First-principles data

Compound	Symmetry	Case	experiment	Method	Result
triclinic Cu3Nb2O8	P-1, no. 2	-	-	harmonic phonons (r2SCAN, with PBEsol+U's Born charges)	ratio of the lowest phonon gap's upper edge to its lower (1 if there is no gap) by r2SCAN 1.01; zero-point energy by r2SCAN 65.8 meV per atom; vibrational entropy at 298 K by r2SCAN 256 J/(mol K); harmonic heat capacity at 298 K by r2SCAN 250 J/(mol K)
tetragonal Cu2InBS4	I-42m, no. 121	-	-	r2SCAN, harmonic	ratio of the lowest phonon gap's upper edge to its lower (1 if there is no gap) by r2SCAN 1.39; zero-point energy by r2SCAN 48.6 meV per atom; vibrational entropy at 298 K by r2SCAN 216.0 J/(mol K)
tetragonal Be2SiO4	I-42d, no. 122	-	Be2SiO4 (phenakite, R-3): standard entropy = 64.4 J/(mol K) (298.15 K, calorimetry)	r2SCAN, harmonic	ratio of the lowest phonon gap's upper edge to its lower (1 if there is no gap) by r2SCAN 1; zero-point energy by r2SCAN 110.3 meV per atom; vibrational entropy at 298 K by r2SCAN 60.2 J/(mol K)
ScAg2	I4/mmm	-	-	r2SCAN, harmonic	ratio of the lowest phonon gap's upper edge to its lower (1 if there is no gap) by r2SCAN 1.22; zero-point energy by r2SCAN 25.2 meV per atom; vibrational entropy at 298 K by r2SCAN 115.5 J/(mol K)
tetragonal ordered Hf0.5Ti0.5N	P4/mmm, no. 123	-	-	r2SCAN, harmonic	ratio of the lowest phonon gap's upper edge to its lower (1 if there is no gap) by r2SCAN 1.46; zero-point energy by r2SCAN 63.8 meV per atom; vibrational entropy at 298 K by r2SCAN 39.8 J/(mol K)
rhombohedral LuY(BO3)2	R-3, no. 148	-	-	r2SCAN, harmonic	ratio of the lowest phonon gap's upper edge to its lower (1 if there is no gap) by r2SCAN 1.13; zero-point energy by r2SCAN 93.5 meV per atom; vibrational entropy at 298 K by r2SCAN 172 J/(mol K)
Ni5Si3	P63/mcm	-	-	r2SCAN, harmonic	ratio of the lowest phonon gap's upper edge to its lower (1 if there is no gap) by r2SCAN 1.02; zero-point energy by r2SCAN 44.0 meV per atom; vibrational entropy at 298 K by r2SCAN 214.4 J/(mol K)
tetragonal ordered LiGa0.75Al0.25Ge	P-4m2, no. 115	-	-	r2SCAN, harmonic	ratio of the lowest phonon gap's upper edge to its lower (1 if there is no gap) by r2SCAN 1.08; zero-point energy by r2SCAN 41.2 meV per atom; vibrational entropy at 298 K by r2SCAN 83.1 J/(mol K)
TiNi4H	Cmmm	-	-	r2SCAN, harmonic	ratio of the lowest phonon gap's upper edge to its lower (1 if there is no gap) by r2SCAN 1.58; zero-point energy by r2SCAN 54.7 meV per atom; vibrational entropy at 298 K by r2SCAN 138.6 J/(mol K); harmonic heat capacity per volume at 298 K by r2SCAN 3.55 MJ/(m³·K)
MgZr3C2	P63/mmc	element: Zr	-	r2SCAN, harmonic	ratio of the lowest phonon gap's upper edge to its lower (1 if there is no gap) by r2SCAN 1.7; zero-point energy by r2SCAN 56.8 meV per atom; vibrational entropy at 298 K by r2SCAN 132.0 J/(mol K); mean frequency of Zr's vibrations by r2SCAN 200 cm⁻¹; mean force constant of Zr by r2SCAN 239 N/m; root-mean-square displacement of Zr along one axis at 0 K by r2SCAN 0.0324 Å
Sc3HfH8	Pm-3m	-	-	r2SCAN, harmonic	ratio of the lowest phonon gap's upper edge to its lower (1 if there is no gap) by r2SCAN 1.31; zero-point energy by r2SCAN 155.6 meV per atom; vibrational entropy at 298 K by r2SCAN 124 J/(mol K)
KZnGa3P4	P3m1	-	-	r2SCAN, harmonic	ratio of the lowest phonon gap's upper edge to its lower (1 if there is no gap) by r2SCAN 1.04; zero-point energy by r2SCAN 41.0 meV per atom; vibrational entropy at 298 K by r2SCAN 260.1 J/(mol K)
rhombohedral MgCN2	R-3m, no. 166	-	-	r2SCAN, harmonic	ratio of the lowest phonon gap's upper edge to its lower (1 if there is no gap) by r2SCAN 1.26; zero-point energy by r2SCAN 111.1 meV per atom; vibrational entropy at 298 K by r2SCAN 56.4 J/(mol K)
orthorhombic Nb2N	Pnnm, no. 58	-	Nb2N (phase not stated): standard entropy = 67 J/(mol K) (298 K)	r2SCAN, harmonic	ratio of the lowest phonon gap's upper edge to its lower (1 if there is no gap) by r2SCAN 1.6; zero-point energy by r2SCAN 57.4 meV per atom; vibrational entropy at 298 K by r2SCAN 64.2 J/(mol K)
Ba6Gd2Te3O18	I4/mmm	-	-	harmonic phonons (r2SCAN, with PBEsol's Born charges)	ratio of the lowest phonon gap's upper edge to its lower (1 if there is no gap) by r2SCAN 1.03; zero-point energy by r2SCAN 56.2 meV per atom; vibrational entropy at 298 K by r2SCAN 737 J/(mol K); harmonic heat capacity at 298 K by r2SCAN 586 J/(mol K)
cubic ZrRhSb	F-43m, no. 216	-	-	r2SCAN, harmonic	ratio of the lowest phonon gap's upper edge to its lower (1 if there is no gap) by r2SCAN 1; zero-point energy by r2SCAN 30.7 meV per atom; vibrational entropy at 298 K by r2SCAN 97.8 J/(mol K)
cubic SiO2	Ia-3d, no. 230	-	SiO2 (phase not stated): standard entropy = 41.5 J/(mol K) (298 K)	r2SCAN, harmonic	ratio of the lowest phonon gap's upper edge to its lower (1 if there is no gap) by r2SCAN 1.06; zero-point energy by r2SCAN 104.9 meV per atom; vibrational entropy at 298 K by r2SCAN 44.1 J/(mol K)
LuHf2Pt3Sn2Bi	C2221	-	-	r2SCAN, harmonic	ratio of the lowest phonon gap's upper edge to its lower (1 if there is no gap) by r2SCAN 1; zero-point energy by r2SCAN 23.3 meV per atom; vibrational entropy at 298 K by r2SCAN 354.6 J/(mol K)
trigonal Fe7Ni2	P-3m1, no. 164	-	-	r2SCAN, harmonic	ratio of the lowest phonon gap's upper edge to its lower (1 if there is no gap) by r2SCAN 1; zero-point energy by r2SCAN 40.4 meV per atom; vibrational entropy at 298 K by r2SCAN 234.0 J/(mol K)
hexagonal Zn2GaO2N	P6_3mc, no. 186	-	-	r2SCAN, harmonic	ratio of the lowest phonon gap's upper edge to its lower (1 if there is no gap) by r2SCAN 1.15; zero-point energy by r2SCAN 65.5 meV per atom; vibrational entropy at 298 K by r2SCAN 119.4 J/(mol K)
orthorhombic Ti3Ni11H2	Cmmm, no. 65	-	-	r2SCAN, harmonic	ratio of the lowest phonon gap's upper edge to its lower (1 if there is no gap) by r2SCAN 2.08; zero-point energy by r2SCAN 50.9 meV per atom; vibrational entropy at 298 K by r2SCAN 382 J/(mol K); harmonic heat capacity per volume at 298 K by r2SCAN 3.48 MJ/(m³·K)
orthorhombic GeBrF	Pna2_1, no. 33	-	-	r2SCAN+rVV10, harmonic	ratio of the lowest phonon gap's upper edge to its lower (1 if there is no gap) by r2SCAN 1.27; zero-point energy by r2SCAN 29.8 meV per atom; vibrational entropy at 298 K by r2SCAN 119.7 J/(mol K)
high-temperature BaSiO3	-	-	standard entropy = 26.8 cal/(mol K) (298 K)	r2SCAN, harmonic	ratio of the lowest phonon gap's upper edge to its lower (1 if there is no gap) by r2SCAN 1.06; zero-point energy by r2SCAN 77.1 meV per atom; vibrational entropy at 298 K by r2SCAN 110.5 J/(mol K)
hexagonal ZrPt4Ga6	P-6m2, no. 187	-	-	r2SCAN, harmonic	ratio of the lowest phonon gap's upper edge to its lower (1 if there is no gap) by r2SCAN 1; zero-point energy by r2SCAN 24.8 meV per atom; vibrational entropy at 298 K by r2SCAN 440 J/(mol K)